Calculations on CrF6MnNa (P4_2nm) with DFT-PBE yield a net moment of 0.00 μB/formula unit. With DFT (LDA), we obtain for TiVO4 (Cm) a magnetic moment per formula unit of 1.00 μB. Calculations on BaNiO4Sr2 (C2/c) with optB88-vdW (remark: another spin order may be lower) yield a magnetic moment per formula unit of 2.0 μB. Calculations on Ag12In12Se36WZn11 (Cm) with r2SCAN+rVV10 yield a total magnetic moment of 0.32 μB/formula unit.